First-principles data

We ran DFT (LDA) on cubic CoV [Pm$\bar{3}$m] and found that its net magnetization is 0.82 μB per atom.
When hexagonal Ir$_{3}$Fe [P6$_{3}$/mmc] is calculated with DFT (PBEsol) (remark: not the ground state), the net magnetization is 0.63 μB per atom.
When tetragonal ZnRh$_{9}$Cr$_{2}$ [P4/mmm] is calculated with DFT (r2SCAN), the net magnetization is 0.00 μB per atom.
We ran DFT (LDA) on hexagonal AgRu$_{2}$ [P$\bar{6}$m2] and found that its net magnetization is 0.00 μB per atom.
We ran r²SCAN+U on tetragonal RhCrO$_{4}$ [I4$_{1}$md] and found that its net magnetization is 0.17 μB per atom.
When monoclinic Ta$_{3}$LuO$_{9}$ [P2$_{1}$/m] is calculated with r²SCANh, the net magnetization is 0.00 μB per atom.
When tetragonal Cu$_{3}$Pt$_{4}$Cr [I4/mmm] is calculated with DFT (r2SCAN), the net magnetization is 0.39 μB per atom.
We ran r²SCAN+rVV10 on monoclinic CrPtTe$_{4}$ [P2/m] and found that its net magnetization is 0.00 μB per atom.
When monoclinic AuBa$_{2}$ [C2/m] is calculated with r²SCAN+rVV10, the net magnetization is 0.03 μB per atom.
We ran DFT (PBEsol) on hexagonal Fe$_{3}$As(0001) [P6$_{3}$/mmc] (slab thickness = 10.5 Å) and found that its net magnetization is 1.57 μB per atom.
When rocksalt vanadium(III) nitride [Fm$\bar{3}$m] is calculated with DFT (r2SCAN), the net magnetization is 0.00 μB per atom.
When orthorhombic VRhS$_{4}$ [Pca2$_{1}$] is calculated with r²SCAN+rVV10, the net magnetization is 0.00 μB per atom.
We ran DFT (r2SCAN) on Ga2HfTaN5 [Pc] and found that its net magnetization is 0.00 μB per atom.
We ran DFT (r2SCAN) on trigonal Sn$_{2}$AuRh [P$\bar{3}$m1] and found that its net magnetization is 0.00 μB per atom.
We ran DFT (PBEsol) on EuSb2O4I [P4/mmm, #123] and found that its net magnetization is 0.75 μB per atom.
We ran r²SCAN+U on orthorhombic TiY$_{3}$O$_{6}$ [Cmc2$_{1}$] and found that its net magnetization is 0.00 μB per atom.